Computed values

According to DFT-r2SCAN, Pt7Mg(111) surface (Fm-3m) has a surface energy γ of 1.63 J/m2.
At the DFT-r2SCAN level, Ir7Cr3(051) surface (Amm2) shows a surface energy γ of 2.72 J/m2.
At the r2SCAN+rVV10 level, the (021) surface of Ba4InI3 (P2/c) shows a surface energy γ of 0.40 J/m2.
According to r2SCAN+D3(BJ), Ga3PdMg2(10-10) surface (P6_3/mmc) (d_slab = 4.5 Å) (remark: doubtful: it includes the strain energy of another functional's geometry) has a surface energy γ of 1.07 J/m2.
According to DFT-r2SCAN, the (001) surface of CsCu5Se3 (Pmma) (ending in Cs over 2 Se) has a surface energy γ of 0.31 J/m2.
At the r2SCAN+rVV10 level, the (101) surface of LiAlGeTe4 (I-4) (remark: may be polar) shows a surface energy γ of 0.49 J/m2.
According to DFT-HSE06, Rh4Sc(110) surface (I4/m) (d_slab = 8.6 Å) (remark: doubtful: it includes the strain energy of another functional's geometry) has a surface energy γ of 2.61 J/m2.
At the DFT-r2SCAN level, Cr2SrK2O8(0001) surface (R-3m) (K termination above 3 O) shows a surface energy γ of 0.28 J/m2.
At the DFT-r2SCAN level, NiTa2As(012) surface (P2_1/m) (nonmagnetic calculation) shows a surface energy γ of 1.88 J/m2.
According to DFT-r2SCAN, the (201) surface of Ti6Ga2N (P4/mmm) has a surface energy γ of 2.00 J/m2.
According to r2SCAN+U+rVV10, NiN2O6(110) surface (Pa-3) has a surface energy γ of 0.52 J/m2.
According to r2SCAN+rVV10, SnSe2(001) surface (P2_1/c) has a surface energy γ of 0.10 J/m2.